DFT (r2SCAN) gives Y3Rh9Sn3P2 (P-62m) an Y 4d contribution to N(EF) in states per eV per Y atom of 0.35, a Rh 4d contribution to N(EF) in states per eV per Rh atom of 0.35, a Sn 5s contribution to N(EF) in states per eV per Sn atom of 0.085, a Sn 5p contribution to N(EF) in states per eV per Sn atom of 0.19 and a P 3p contribution to N(EF) in states per eV per P atom of 0.23. DFT (PBEsol) predicts that GeHgO6Te (P312, trigonal) has an electron effective mass of 0.19 m_e. hybrid DFT (HSE06) gives antimony replacing silicon (Sb_Si) in ordered TiPtSn0.5Si0.5 (Pm, monoclinic) (1b position, fractional coordinates 0.62, 0.5, 0.37) (remark: further charges may be stable) a transition level ε(+/0) measured from the VBM of 1.06 eV and a transition level ε(+/0) measured down from the CBM of 0.37 eV. DFT (r2SCAN) gives La2Ru2Al3 (C2/m) a calculated VBM–CBM gap of 0.00 eV. r²SCAN+rVV10 gives MnPtSe4 (C2/m, monoclinic) (at T = 600 K) a phononic part of the thermal conductivity for heat flow along the crystallographic a axis of 2.5 W/m·K, a lattice thermal conductivity κl in the b direction of 11 W/m·K and a c-axis phonon thermal conductivity kph of 7.3 W/m·K. DFT (r2SCAN) gives Ag2Au3Cu3 (Immm, orthorhombic) a shear modulus of elasticity of 31.9 GPa, a Young's modulus of elasticity of 89.0 GPa, a transverse contraction ratio of 0.39, a crystallographic density Dx of 13.6 g/cm³, a bulk modulus of 139 GPa and a universal anisotropy factor AU of 4.2. r²SCAN shifted to the HSE06 gap predicts that ordered CdGe0.5Si0.5P2 (I-4, tetragonal) has a refractive index in the long-wavelength limit of 3.11, an electronic part of the relative permittivity (εel) of 9.65, a refractive index at 589 nm of 3.58, a long-wavelength birefringence of 0.015, a double refraction for 589 nm light of 0.063 and a photon energy hν at the 1 per micron onset of direct absorption of 2.35 eV. DFT (r2SCAN) gives Ba2MnNpS6 (C2/m, monoclinic) an effective density of states at the valence band edge at 300 K of 1.5e+19 per cm³, a separation of the two highest valence bands in the VBM spin channel of 0.07 eV and an energy offset to the valence-band maximum of the other spin channel of 0.24 eV. r²SCAN + SOC gives AuMn4N2Ni (P-6m2, hexagonal) a magnetocrystalline anisotropy coefficient of 1.92 MJ/m³ and a MCA energy of 0.28 meV per magnetic atom. r²SCAN + SOC predicts that holes in SrCu2O4 (I41/a) (remark: The undoped crystal's own electrons and holes change the coefficient by 10 μV/K or more up to 10¹⁸ per cm³ at 600 K and up to 10¹⁹ at 900 K, and the second set's often at heavier doping and lower temperature too. Those values, of which some even have their sign reversed, hang on the gap, and on giving electrons and holes the same relaxation time. r2SCAN usually makes a gap too narrow. HSE06 gives these bands a gap of 2.30 eV; The holes are so heavy that they may hop rather than move in bands, which the calculation assumes) has a (S²σ/τ)_max at T = 300 K of 15 ×10¹⁰ W/(m K² s), a (S²σ/τ)_max at T = 600 K of 19 ×10¹⁰ W/(m K² s) and a (S²σ/τ)_max at T = 900 K of 20 ×10¹⁰ W/(m K² s). DFT (r2SCAN) predicts that Sc2Ni2Cu (C2/c) has an optical dielectric constant (real part, 633 nm) of -2.2 and an absorptive part ε2 of the complex permittivity for 633 nm light of 20. DFT (r2SCAN) predicts that EuO6Ra2Te (Fm-3m, cubic) has a colour parameter L* of 42, a CIELAB a* of -5, a CIELAB yellow-blue coordinate b* of -3 and a C* of 5. HSE06+D3 predicts that an ultrathin sheet of BiNO4 (Aem2, orthorhombic) (1 ML) has a cleavage energy Ecl of 0.18 J m-2. r²SCAN+U gives CoHfLi4O6 (C2, monoclinic) an electron effective mass of 3.80 m_e. DFT (r2SCAN) gives As3BaCu4 (P4/mmm, tetragonal) a nearest-neighbour Cu–As distance of 2.41 angstrom and a nearest-neighbour Ba–As distance of 3.42 angstrom. DFT (r2SCAN) gives O3TiZn (Cmc21, orthorhombic) a nearest-neighbour Ti–O distance of 1.84 angstrom and a nearest-neighbour Zn–O distance of 1.91 angstrom. SOGGA gives FeW3 (R-3m, rhombohedral) a formation enthalpy of 0.17 eV atom⁻¹. DFT (r2SCAN) gives Pt2Sr2Zn (Immm, orthorhombic) a C44 of 25.0 GPa, a C55 of 25.8 GPa and a C66 of 41.7 GPa. a dielectric-dependent hybrid + SOC predicts that the KTaO3/SrZr0.75Ge0.25O3 heterojunction, coherently strained to (001)-oriented SrZr0.75Ge0.25O3 has a valence band discontinuity ΔEv (positive if higher in the first layer) of 0.145 eV, a calculated energy gap of the first layer of 3.682 eV and a calculated energy gap of the second layer of 5.997 eV. r²SCAN+rVV10 gives Na4Sr2GeP4 (Cc) an energy above the convex hull of 0.0 meV/atom, an E_coh per atom of 3.19 eV atom⁻¹ and a crystallographic density Dx of 2.83 g/cm³. r²SCAN+U predicts that Am3LaMn4O12 (Pm, monoclinic) has a net magnetization of 0.095 T and a spin polarization ratio at the Fermi level of 26 %. DFT (r2SCAN) predicts that AgIn2O6Sb (R3, rhombohedral) has an electronic part of the relative permittivity (εel) of 4.66, an ε_ion of 6.84, a refr. index of 2.16, a Δn of 0.081, a below-gap reflectance of 0.135 and an electronic polarizability of 17.1 Å³ per formula unit. r²SCAN+rVV10 shifted to the HSE06 gap gives P2Se (C2/m, monoclinic) a refractive index n at 25° from [100] (λ = 589 nm) of 2.82, a n(589 nm) at 19° from c of 3.37 and a nb(589 nm) of 3.43. DFT (r2SCAN) gives Be2H2PRb (Cmcm, orthorhombic) (at T = 600 K) a phonon frequency below which 50% of the heat is carried of 156 cm^-1 and a phonon frequency below which 90% of the heat is carried of 561 cm^-1.